DFT results

DFT-r2SCAN gives Hg<sub>3</sub>FeO<sub>6</sub> (space group P-1) a unit cell volume of 298.0 Å³, a number of formula units Z of 2 and a volume per atom of 14.90 Å³.
rSCAN predicts that Li<sub>7</sub>O<sub>2</sub>Cl<sub>3</sub> (space group I4/mmm) has a volume of the unit cell (24 atoms) of 297.4 Å³.
DFT-PBEsol gives Sn<sub>2</sub>CGe (space group Pm) a cell volume (Z = 2) of 153.9 Å³.
DFT-HSE06 predicts that Ba<sub>2</sub>InO<sub>3</sub>Cl (space group P4/nmm) has a unit cell volume (14 atoms) of 270.1 Å³ and a volume per atom of 19.29 Å³.
DFT-r2SCAN gives RuRh2Pt (space group R-3m) a cell volume V (hexagonal axes, 12 atoms) of 168.8 Å³.
DFT-r2SCAN gives Sc<sub>4</sub>ZrAl<sub>2</sub> (space group R-3m) a volume of the conventional unit cell (hexagonal axes) of 455.3 Å³ and a number of atoms in the cell of 21.
PET-OMat-S (machine-learned potential) gives Pb<sub>2</sub>STe (space group P4/mmm) a conventional cell volume of 126.2 Å³, a number of formula units Z of 1 and a volume per atom of 31.54 Å³.
DFT-PBEsol predicts that D022 vanadium trialuminide has a unit cell volume of 115.0 Å³ and a number of atoms in the cell of 8.
BLYP gives LaNi2B2C (space group I4/mmm) a unit cell volume of 147.8 Å³, a number of atoms in the cell of 12 and a volume per atom of 12.31 Å³.
r2SCAN+U+rVV10 gives Ag2MnAuBr6 (space group R3) a cell volume V (hexagonal axes) of 787.5 Å³ and a number of formula units Z of 3.
DFT-r2SCAN predicts that LuCuS<sub>2</sub> (space group P6<sub>3</sub>mc) has a unit cell volume (8 atoms) of 155.2 Å³ and a volume per atom of 19.40 Å³.
MS-PBEl predicts that HfNbAg (space group I4mm) has a unit-cell volume of 112.2 Å³ and a number of atoms in the cell of 6.